First-principles data

We ran PBEsol on IrW3O8 (Immm) and found that its volume of the unit cell (24 atoms) is 264.1 Å³.

When ScTaP<sub>2</sub> (P4/mmm) is calculated with OFR2, the volume of the unit cell (Z = 1) is 67.17 Å³ and the volume per atom is 16.79 Å³.

We ran r2SCAN+SOC on Hf<sub>2</sub>ZrTaN<sub>4</sub> (P3m1) and found that its volume of the unit cell (Z = 1) is 91.30 Å³ and its volume per atom is 11.41 Å³.

When HgAl4Sb4S (R3m) is calculated with PBEsol, the volume of the unit cell (hexagonal axes) is 852.3 Å³, the number of formula units Z is 3 and the volume per atom is 28.41 Å³.

When In<sub>2</sub>GaN<sub>3</sub> (P-3m1) is calculated with PBEsol, the volume of the unit cell is 69.07 Å³ and the number of atoms in the cell is 6.

We ran PBEsol on MgCdGa (I-4m2) and found that its volume of the unit cell (Z = 2) is 136.2 Å³.

When PtAuSn<sub>2</sub> (P-3m1) is calculated with PBE, the volume of the unit cell is 88.87 Å³ and the number of atoms in the cell is 4.

We ran PBEsol on MnSnNP (P3m1) and found that its volume of the unit cell (Z = 1) is 64.28 Å³.

We ran r²SCAN on V4AlSiC2 (P-6m2) and found that its volume of the unit cell (Z = 1) is 92.08 Å³ and its volume per atom is 11.51 Å³.

When YAuAgAl (F-43m) is calculated with r²SCAN, the volume of the unit cell is 312.5 Å³ and the number of formula units Z is 4.

We ran r2SCAN+rVV10 on Hf(SeO<sub>4</sub>)<sub>2</sub> (P-3m1) and found that its volume of the unit cell (11 atoms) is 158.7 Å³.

We ran PET-OMat-S (machine-learned potential) on Sc<sub>5</sub>InN<sub>6</sub> (C2/m) and found that its volume of the unit cell (Z = 2) is 282.5 Å³.

When CaSeO3 (R-3) is calculated with r²SCAN, the volume of the unit cell (hexagonal axes, 90 atoms) is 1454 Å³.

We ran PET-OMat-S (machine-learned potential) on HfSn<sub>2</sub>N<sub>4</sub> (Pm) and found that its volume of the unit cell (14 atoms) is 232.8 Å³.

When NaTeF5 (Cm) is calculated with r²SCAN, the volume of the unit cell (14 atoms) is 214.3 Å³.

When Sb5GaP5As (Pmm2) is calculated with r²SCAN, the volume of the unit cell is 321.8 Å³ and the number of atoms in the cell is 12.

When Sc2Ti2BiSb (I4mm) is calculated with SG4, the volume of the unit cell is 250.8 Å³ and the number of formula units Z is 2.

When B<sub>4</sub>P<sub>3</sub>As (R3m) is calculated with PBEsol, the volume of the unit cell (hexagonal axes, 24 atoms) is 288.8 Å³.

When GeSi<sub>3</sub>C<sub>3</sub>Sn (P3m1) is calculated with PBE, the volume of the unit cell (Z = 1) is 114.2 Å³ and the volume per atom is 14.28 Å³.

We ran SevenNet-0+D3(BJ) (machine-learned potential) on Ga<sub>4</sub>PAsSb<sub>2</sub> (Pmm2) and found that its volume of the unit cell is 197.5 Å³ and its number of formula units Z is 1.

When FeCoPt<sub>4</sub>Ni<sub>4</sub> (P4mm) is calculated with PET-OMat-S (machine-learned potential), the volume of the unit cell is 129.8 Å³, the number of atoms in the cell is 10 and the volume per atom is 12.98 Å³.

We ran PBEsol on LaYGaGe (Amm2) and found that its volume of the unit cell is 196.1 Å³ and its number of formula units Z is 2.

When BeOsGe (I4mm) is calculated with HSE06, the volume of the unit cell is 72.25 Å³ and the number of atoms in the cell is 6.

We ran r²SCAN on Li4SbS2Br3 (P21/m) and found that its volume of the unit cell (Z = 2) is 423.4 Å³.